Simulation summary

Calculations on half-Heusler TaIrGe (temperature: 300, grain: 20, mass of: Ta, mass: 51.0) with Boltzmann equation in r2SCAN+rVV10, with Ta's mass set to 51 yield a wave-like tunneling fraction of the lattice thermal conductivity at 300 K from the Boltzmann transport equation in r2SCAN with the mass of one element altered of 0.41 %, a four-phonon scattering fraction for heat-carrying modes at 300 K from the Boltzmann transport equation with r2SCAN and an altered atomic mass for one element of 2.5 %, a mean free path Λ50 at which the normalized cumulative κ_lat reaches 0.5 (r²SCAN BTE, one element's mass modified, T = 300 K) of 189.5 nm, a lattice thermal conductivity along the a axis at 300 K from the Boltzmann transport equation in r2SCAN with the atomic mass of one element changed of 45.42 W/m·K, a phonon thermal conductivity along the b axis at T = 300 K from r²SCAN Boltzmann transport calculations with the mass of one atomic species modified of 45.42 W/m·K and a lattice thermal conductivity along the c axis at 300 K (BTE, r2SCAN, one element's mass modified) of 45.42 W/m·K.